DFT results

ZrTaCN [P4/mmm] by DFT (PBEsol) (remark: without LO-TO splitting) → maximum zone-center phonon frequency (no LO-TO splitting) 611 cm-1
orthorhombic BaSi [Cmcm] by DFT (PBEsol) (remark: without LO-TO splitting) → maximum zone-center phonon frequency (no LO-TO splitting) 348 cm-1
Cs2KSc3Zr2S10 [Cm] by r2SCAN+rVV10 (remark: without LO-TO splitting) → maximum zone-center phonon frequency (no LO-TO splitting) 350 cm-1
SrBe2As2 [P-3m1] by r2SCAN+rVV10 (remark: without LO-TO splitting) → maximum zone-center phonon frequency (no LO-TO splitting) 475 cm-1